Task: estimate the GGA-PBEsol result for MgCdSe2 in R3m.
Answer: lowest Γ-point phonon frequency excluding acoustic modes (imaginary reported as negative) 42.39 1/cm, linear CTE α_avg (300 K) 4.476 ppm/°C, Grüneisen constant γ at room temperature 0.464, isobaric heat capacity C_p at room temperature 94.36 J/(mol K) and S(298.15 K) 151.28 J/(mol K)